Ho5Re2O12 in C2/m / r2SCAN meta-GGA (remark: 4f levels left out) / computed band gap: 0.09 eV
BaSr4Co2N4 in P4/ncc / HSE06 hybrid DFT / computed band gap: 1.18 eV
LiGeSi3As4 in P2/m / HSE06 hybrid DFT / computed band gap: 1.27 eV
Zr2PtBe2 in P4/mbm / r2SCAN meta-GGA / computed band gap: 0.00 eV
KCaCrF6 in P-31c / HSE06 hybrid DFT / computed band gap: 6.07 eV
CdZrBr6 in P-31c / HSE06 hybrid DFT / computed band gap: 3.62 eV
Ba3PdAt2 in Immm / HSE06 hybrid DFT / computed band gap: 0.00 eV
CaPb2S3 in P-3m1 / HSE06 hybrid DFT / computed band gap: 1.68 eV
Zr2TaSb in P4/mmm / SOGGA / computed band gap: 0.00 eV
C14H4S12 in P-1, +3% uniaxial strain along [010] / HSE06+D3 (remark: doubtful: the cells may differ in a second way, such as a distortion that only some of them made, so their differences needn't come from the stated change) / computed band gap: 2.09 eV
9R-BaRuO3 in R-3m / rVV10 / computed band gap: 0.00 eV
Co2InAg3Au4 in Amm2 / HISS (remark: not the ground state) / computed band gap: 0.00 eV